Computed values

Task: estimate the r2SCAN+rVV10 result for PtTa$_{2}$ [I4/mcm].
Answer: unit cell volume (12 atoms) 209.0 Å³ and volume per atom 17.41 Å³

Task: estimate the DFT (PBE) result for RbOH [Cmc21].
Answer: cell volume V (Z = 4) 200.9 Å³ and volume per atom 16.74 Å³

Q: What does DFT (PBEsol) give for GeTi [P6$_{3}$/mmc]?
A: The volume of the unit cell (Z = 2) is 70.87 Å³.

Q: What does DFT (PBE) give for Al$_{2}$Ga$_{3}$P$_{5}$ [Cm]?
A: The unit cell volume is 418.8 Å³, the number of formula units Z is 2 and the volume per atom is 20.94 Å³.

Task: estimate the PET-OMAD-S (machine-learned potential) result for ordered In$_{0.5}$Ga$_{0.1}$Al$_{0.4}$P$_{0.4}$As$_{0.6}$ [Pm].
Answer: cell volume V 487.0 Å³ and number of atoms in the cell 20

Task: estimate the DFT (r2SCAN) result for Cd$_{4}$MgSe$_{5}$TeZn [Cm].
Answer: cell volume (Z = 2) 682.4 Å³

Task: estimate the DFT (r2SCAN) result for Co$_{2}$Ir$_{6}$RhTi$_{3}$ [P2/m].
Answer: unit-cell volume 163.2 Å³ and number of atoms in the cell 12

Q: What does PET-MAD-S 1.6 (machine-learned potential) give for AsPdS$_{4}$V$_{2}$ [P-3m1]?
A: The volume of the conventional unit cell is 133.0 Å³ and the number of atoms in the cell is 8.

Task: estimate the DFT (r2SCAN) result for Na$_{2}$O$_{11}$Ta$_{4}$ [R-3c].
Answer: unit cell volume (hexagonal axes, Z = 6) 1226 Å³

Task: estimate the hybrid DFT (HSE06) result for FeGaSi [F-43m] (remark: doubtful: a missing or small moment may come from starting with too little spin, or none).
Answer: unit-cell volume 163.7 Å³, number of atoms in the cell 12 and volume per atom 13.64 Å³

Task: estimate the DFT (PBEsol) result for elemental tin [R-3].
Answer: conventional cell volume (hexagonal axes, 24 atoms) 720.0 Å³ and volume per atom 30.00 Å³

Task: estimate the r2SCAN+rVV10 result for Bi$_{2}$Br$_{2}$CaS$_{3}$ [R-3m].
Answer: unit cell volume (hexagonal axes) 678.5 Å³, number of atoms in the cell 24 and volume per atom 28.27 Å³